Calculated properties

compound	space group	system	functional	result
KLiSiAs2	No. 119	-	r2SCAN	theoretical Kane parameter Ep for the transition across the lowest direct bandgap 1.87 eV; theoretical energy of the absorption threshold above the fundamental gap 0.18 eV
Sr3ScSbSe3	No. 123	-	r2SCAN+rVV10	theoretical Kane parameter Ep for the transition across the lowest direct bandgap 2.39 eV
spinel magnesium indium selenide	-	gap: G0W0, wavelength: 480, thickness: 500	r2SCAN+rVV10	theoretical Kane parameter Ep for the transition across the lowest direct bandgap 0.00 eV
Hg3SiF6	No. 12	-	r2SCAN	theoretical Kane parameter Ep for the transition across the lowest direct bandgap 3.94 eV
TaNbO2Br4	P1	-	r2SCAN+D4	theoretical Kane parameter Ep for the transition across the lowest direct bandgap 0.00 eV
InGaS3	No. 36	-	r2SCAN+rVV10	theoretical Kane parameter Ep for the transition across the lowest direct bandgap 2.83 eV
TiSn2O4	No. 135	-	r2SCAN	theoretical Kane parameter Ep for the transition across the lowest direct bandgap 0.25 eV
MgTiRuSn	No. 216	-	r2SCAN	theoretical Kane parameter Ep for the transition across the lowest direct bandgap 0.13 eV
SrHgTi2O6	R3	-	r2SCAN	theoretical Kane parameter Ep for the transition across the lowest direct bandgap 0.22 eV
Na3NbS4	No. 217	-	r2SCAN+D3	theoretical Kane parameter Ep for the transition across the lowest direct bandgap 1.43 eV
NbSbO4	No. 33	-	r2SCAN	theoretical Kane parameter Ep for the transition across the lowest direct bandgap 0.04 eV
brannerite-type CdV2O6	C2/m	gap: HSE06, wavelength: 589, thickness: 500	r2SCAN	theoretical Kane parameter Ep for the transition across the lowest direct bandgap 0.17 eV
Cd(SeCN)2	P21/c	gap: HSE06, wavelength: 589, thickness: 500	r2SCAN	theoretical Kane parameter Ep for the transition across the lowest direct bandgap 0.00 eV
R-Nb2O5	C2/m	-	r2SCAN	theoretical Kane parameter Ep for the transition across the lowest direct bandgap 0.03 eV
ThTeI2	C2/m	gap: HSE06, wavelength: 589, thickness: 500	r2SCAN+D4	theoretical Kane parameter Ep for the transition across the lowest direct bandgap 0.01 eV
CsPdTlAs2	Cmcm	gap: HSE06, wavelength: 589, thickness: 500	r2SCAN+rVV10	theoretical Kane parameter Ep for the transition across the lowest direct bandgap 1.20 eV